1. HfScZr₆Sb₄P₄ (space group Cm, #8): r2SCAN meta-GGA volume of the unit cell (32 atoms) 679.9 Å³, volume per atom 21.25 Å³
2. LaNi2AsP (space group P4/nmm): r2SCAN meta-GGA conventional cell volume (10 atoms) 161.7 Å³
3. PdNiCuSi (palladium nickel copper silicide) (space group I-4m2, #119): r2SCAN meta-GGA unit cell volume (8 atoms) 96.24 Å³
4. YN₂ (yttrium nitride) (space group Fm-3m, #225): DFT (PBEsol) conventional cell volume 162.0 Å³, number of atoms in the cell 12, volume per atom 13.50 Å³